Computed values

HSE06 hybrid DFT run on Ti5Al4 (P63/mcm) finished: computed electronic band gap = 0.0 eV
HSE06 hybrid DFT run on HfMn4Zn (F-43m) (remark: doubtful: a missing or small moment may come from starting with too little spin, or none) finished: volume = 13 Å³/atom
DFT (PBEsol) run on GeSnS4 (I-4) finished: lowest zone-center optical phonon frequency (negative if imaginary) = 76.30 cm^-1
r2SCAN meta-GGA run on Hf2Ir5Be2Al (P4/mbm) finished: bulk modulus = 249 GPa
r2SCAN+rVV10 run on C6H10F6N2Si (P2/c) finished: energy above the convex hull = 125 meV per atom, atomization energy per atom = 4.67 eV per atom, density = 1.86 g cm⁻³
r2SCAN meta-GGA run on mullite-type Al8O5(BO4)(BO3)3 finished: conduction-band density-of-states effective mass = 0.61 m_e, electron effective density of states (Nc) at 300 K = 1.2e+19 per cm³, energy difference between the first and second conduction bands = 0.61 eV, hole effective mass m_p* = 12 m_e, effective hole mass for density of states calculations = 9.2 m_e, valence-band effective DOS at 300 K = 7e+20 per cm³
r2SCAN+DMFT at 600 K with a fixed double counting, paramagnetic run on NbCo2 (C2/m), double counting: fixed, bands: r2scan, kelvin: 600 finished: energy gap from paramagnetic DMFT = 0.0 eV, largest long-lived local moment of the paramagnet along a single axis from dynamical mean-field theory = 0.60 μB, largest instantaneous local magnetic moment along one axis from DMFT = 1.72 μB [measured: NbCo2 (MgCu2 type, Fd-3m): band gap 0 eV (a metal, no gap)]
r2SCAN+rVV10 run on Si2Te3 (P-31m) (remark: without scattering by electrons) finished: κ_ph,a (300 K, r2SCAN BTE) = 4.55 W/m·K, BTE-calculated b-direction phonon thermal conductivity κ_ph at 300 K in r2SCAN = 4.55 W/m·K, κ_L along c at 300 K (r2SCAN-BTE) = 0.99 W/m·K, directionally averaged lattice thermal conductivity κ_l at 300 K for a monoisotopic composition (Peierls–Boltzmann equation, r2SCAN) = 3.40 W/m·K, largest eigenvalue of κ_lat (r2SCAN, phonon BTE, T = 300 K) = 4.55 W/m·K
r2SCAN+rVV10 run on NbS3-HP, temp. 600 K finished: percentage ratio of third-order to harmonic forces under classical thermal sampling = 20, four-phonon share of heat-carrying phonon scattering in per cent = 8, Wigner coherence term as a percentage of total κ_L = 7
r2SCAN meta-GGA run on CuScSnTe2Se (Cmcm) finished: electric field gradient (EFG) V_zz at selenium nuclei = -10.8 ×10²¹ V/m², EFG asymmetry parameter η at the Se site = 0.41
r2SCAN meta-GGA run on Gd3WO6Cl3 (P63/m), temp. 600 K finished: lattice thermal conductivity κ_L of an individual 100 nm crystallite along the a axis = 0.88 W/m·K, intragranular κ_lat along the b axis (grain size 100 nm) = 0.88 W/m·K, phonon thermal conductivity in the c direction inside one 100 nm grain = 1.9 W/m·K
r2SCAN meta-GGA run on LaAu2O4 (C2/c) finished: magnetization M = 0.0 Bohr magnetons per atom
r2SCAN meta-GGA run on CsLiCdTe2 (I-4m2) finished: conduction-band effective mass = 0.21 m_e
SCAN+rVV10 run on CuGaSeS (P-4) finished: computed electronic band gap = 0.8 eV [measured: CuGaSeS (I-42d): optical gap 1.92 eV (absorption)]
r2SCAN meta-GGA run on V4MnRu3 (P4/mmm) finished: average QTAIM charge of V = 0.99 e, average QTAIM charge of Mn = -0.50 e, average QTAIM charge of Ru = -1.15 e
r2SCAN with HSE06 band edges run on Mg2NbN3 (C2/c), H in an interstitial position finished: ε(+1/-1) − E_v = 1.94 eV, E_c − ε(+1/-1) = 0.37 eV